We ran DFT (r2SCAN) on BaNb₈O₁₄ in No. 55 (at 600 kelvin) and found that its cubic-to-harmonic force ratio in percent at classical thermal displacements is 19, its four-phonon scattering as a percentage of all scattering of heat-carrying phonons is 6 and its 100 × κC/(κP + κC) is 19. We ran r2SCAN+rVV10 on Ba₄Fe₂S₄I₅ in No. 87 (at 600 kelvin) and found that its cubic-to-harmonic force ratio in percent at classical thermal displacements is 27, its four-phonon scattering as a percentage of all scattering of heat-carrying phonons is 18 and its 100 × κC/(κP + κC) is 28. We ran r2SCAN+U on MnSeO₄ in No. 63 (at 300 kelvin) and found that its cubic-to-harmonic force ratio in percent at classical thermal displacements is 15, its four-phonon scattering as a percentage of all scattering of heat-carrying phonons is 8 and its 100 × κC/(κP + κC) is 6. When 211 MAX phase Nb₂AlC (at 300 kelvin) is calculated with DFT (r2SCAN), the cubic-to-harmonic force ratio in percent at classical thermal displacements is 12, the four-phonon scattering as a percentage of all scattering of heat-carrying phonons is 13 and the 100 × κC/(κP + κC) is 0.00.